At the r²SCAN level, the Pd-Au-In compound Pd$_{12}$AuIn$_3$ (space group P4/mmm) shows a unscreened plasma energy of free electrons of 4.05 eV, a least unscreened plasma energy over polarisations of 3.69 eV, a plasmonic quality −ε1/ε2 at 633 nm of 0.42, a sunlight absorbed by an opaque piece of 34 %, a daylight through a 10 nm film of 26 % and a width of hyperbolic range of 0.00 eV.

At the r²SCAN+rVV10 level, ZrS$_2$ monolayer on an Ag(100) electrode shows a unrelaxed work of separation of 0.886 J/m², a spacing of 2.43 Å, a work function of the contact of 4.339 eV and a change of vacuum level on adding the sheet of 0.898 eV.

According to r²SCAN, iron tetraboride (space group Pnnm) (remark: the magnetic order is undecided) has a largest atomic moment of 0.13 μB, a magnetisation of 0.06 T, a size of the spin polarisation at Fermi level of 58 % and a lead of parallel spins over the best other order of 1.8 meV per magnetic atom.

According to HSE, LiCuNiF$_6$ (lithium copper nickel fluoride) (space group P4$_2$nm) has a calculated least direct gap of 2.63 eV.

According to r²SCAN+U, Ba$_2$LaMoO$_6$ (barium lanthanum molybdenum oxide) (space group P2$_1$/c) has a magnetic moment of 0.10 μB per atom.

At the r²SCAN level, sodium metagallate (space group Pbca) shows a mean Bader basin volume (Na) of 8.7 Å³, a mean Bader basin volume (Ga) of 9.0 Å³ and a mean Bader basin volume (O) of 17.0 Å³.

According to r²SCAN+rVV10, C$_7$H$_7$NO$_4$S (space group P2$_1$/c) has a formation energy of -0.24 eV per atom.

At the r²SCAN level, SrMnPtO$_6$ (strontium manganese platinum oxide) (space group P312) shows an electron mass (in the ab plane) of 2.0 m_e.

According to r²SCAN, ZrNiSi$_4$ (zirconium nickel silicide) (space group R-3m) has a volume of 15.6 Å³ per atom.

At the DFT-LDA level, KCa$_2$BiO$_5$ (potassium calcium bismuth oxide) (space group Immm) shows an electron effective mass of 0.54 electron masses.

At the r²SCAN level, the La-Y-Ni-Rh compound LaYNiRh (space group Amm2) shows a resistivity times mean free path along worst axis of 18.6 ×10⁻¹⁶ Ω m².

At the r²SCAN level, ordered BeSe$_{0.5}$S$_{0.5}$ (space group P-4m2) shows a mean Bader charge (Be) of 1.66 e, a mean Bader charge (Se) of -1.62 e and a mean Bader charge (S) of -1.69 e.